DFT results

Compound & Symmetry & Case & Method & Remark & Result \\
\hline
ZnFe(PO$_4$)$_2$ & P2$_1$/m & 600 K & r2SCAN+U & metallic, and in good metals electrons carry most of the heat; the lattice part leaves out scattering by electrons, so may be too high & lattice thermal conductivity along the a axis 1.8 W/(m·K); κ$_{lat}$ (b axis) 1.6 W/(m·K); κ$_L$ along c 1.6 W/(m·K) \\
InAl$_2$As$_3$ & Cc & - & r2SCAN+rVV10 and r2SCAN & - & hole Fröhlich parameter α$_h$ 0.322; stabilisation energy of the hole polaron 12 meV; mean longitudinal optical phonon energy 37 meV \\
MgAl4S7 & Pmn21 & - & r2SCAN shifted to the HSE06 gap & - & zero-frequency electronic refractive index 2.07; optical dielectric constant 4.29; refractive index at 589 nm 2.14; static electronic birefringence 0.050; birefringence (λ = 589 nm) 0.059; V$_d$ 23 \\
ordered La$_7$In$_{0.5}$Al$_{0.5}$ & P4/mmm & - & DFT-r2SCAN & - & lattice parameter a 7.215 Å; c-axis lattice parameter 10.54 Å \\